DFT results

r2SCAN+rVV10 gives triclinic Rb(H2S)(SH) (P-1) a computed least direct gap of 4.15 eV.
HSE06 gives rhombohedral Ca4GeSi (R-3m) a computed least direct gap of 1.02 eV and a computed band gap with spin-orbit coupling of 0.99 eV.
HSE06 gives cubic Ba3Lu2Zn5O11 (F-43m) a computed least direct gap of 3.94 eV, a computed band gap with spin-orbit coupling of 3.92 eV and a computed least direct gap with spin-orbit coupling of 3.92 eV.
HSE06 predicts that tetragonal Na2GaAlS4 (I-4) has a computed least direct gap of 4.28 eV and a computed band gap with spin-orbit coupling of 4.28 eV.
HSE06 gives Cs2Ac2USe6 (C2/m) a computed least direct gap of 2.58 eV.
HSE06 gives triclinic C16H11N3O2 (P-1) a computed least direct gap of 2.10 eV and a computed band gap with spin-orbit coupling of 2.04 eV.
HSE06 predicts that rhombohedral KTl2BiBr6 (R3) has a computed least direct gap of 3.96 eV, a computed band gap with spin-orbit coupling of 3.05 eV and a computed least direct gap with spin-orbit coupling of 3.08 eV.
HSE06 predicts that KAgCr2O7 (Pnma) has a computed least direct gap of 2.49 eV and a computed band gap with spin-orbit coupling of 2.47 eV.
HSE06 predicts that monoclinic CsBiSiS4 (P2_1/c) has a computed least direct gap of 3.26 eV, a computed band gap with spin-orbit coupling of 2.64 eV and a computed least direct gap with spin-orbit coupling of 2.72 eV.
HSE06 gives Sc4Se5S (C2/m) a computed least direct gap of 0.59 eV, a computed band gap with spin-orbit coupling of 0.40 eV and a computed least direct gap with spin-orbit coupling of 0.45 eV.
HSE06 gives tetragonal Cu2BeBr4 (I-42m) a computed least direct gap of 3.62 eV and a computed band gap with spin-orbit coupling of 3.60 eV.
HSE06 gives monoclinic Sr2LuSbO6 (C2/m) a computed least direct gap of 5.64 eV, a computed band gap with spin-orbit coupling of 5.48 eV and a computed least direct gap with spin-orbit coupling of 5.64 eV.
r2SCAN+rVV10 predicts that orthorhombic Ca3BiSb (Pmmn) has a computed least direct gap of 0.90 eV and a computed band gap with spin-orbit coupling of 0.66 eV.
HSE06 predicts that monoclinic C12H8Br2O4S2 (C2/c) has a computed least direct gap of 3.12 eV and a computed band gap with spin-orbit coupling of 2.74 eV.
r2SCAN gives monoclinic Na3USn2S6 (C2/m) a computed least direct gap of 0.98 eV and a computed band gap with spin-orbit coupling of 0.84 eV.
LC-ωPBE gives orthorhombic FeOCl (Pmmn) (on the r2SCAN+U+rVV10 structure) a computed least direct gap of 8.13 eV.
HSE06 gives monoclinic NiGa2GeO6 (C2/c) a computed least direct gap of 3.59 eV.
HSE06 gives monoclinic Rb2NaNpS4 (P2/m) a computed least direct gap of 1.69 eV.
HSE06+D3 gives cubic Ag3CuTeS (I2_13) a computed least direct gap of 1.18 eV, a computed band gap with spin-orbit coupling of 0.99 eV, a density of 7.76 g/cm³ and an energy above competing phases of 55 meV/atom.
HSE06 predicts that Sr2NpPuN4 (P2/m) has a computed least direct gap of 0.79 eV.
HSE06 predicts that monoclinic AuTeO4 (P2_1/c) has a computed least direct gap of 0.76 eV.
r2SCAN gives Na3InS3 (C2/c) a computed least direct gap of 2.84 eV.
HSE06 predicts that AsPO5 (P41212) has a computed least direct gap of 4.72 eV.
r2SCAN+rVV10 gives monoclinic BaGaSbS4 (P2_1/m) a computed least direct gap of 2.54 eV and a computed band gap with spin-orbit coupling of 2.42 eV.
r2SCAN predicts that monoclinic TbHo3S6 (P2_1/m) (remark: 4f levels left out) has a computed least direct gap of 1.41 eV.
optB88-vdW predicts that orthorhombic Tb4GaSbS9 (Aea2) (remark: 4f levels left out) has a computed least direct gap of 2.23 eV. Measurements on Tb4GaSbS9 (Aea2) find a band gap of 2.44 eV (orthorhombic).
HSE06 predicts that monoclinic Rb2SrCaF6 (P2_1/c) has a computed least direct gap of 8.59 eV and a computed band gap with spin-orbit coupling of 8.56 eV.
r2SCAN+rVV10 gives monoclinic KNaGe2Cl6 (C2/c) a computed least direct gap of 3.93 eV.
HSE06 gives tetragonal TlMgPuO6 (P4_2nm) a computed least direct gap of 2.32 eV.
HSE06 gives triclinic K2PbCoCl6 (P-1) a computed least direct gap of 3.82 eV and a computed band gap with spin-orbit coupling of 3.64 eV.
r2SCAN predicts that monoclinic Ba3ZrO5 (C2/c) has a computed least direct gap of 4.06 eV.
r2SCAN gives triclinic Na4ReO5 (P-1) a computed least direct gap of 0.50 eV and a computed band gap with spin-orbit coupling of 0.47 eV.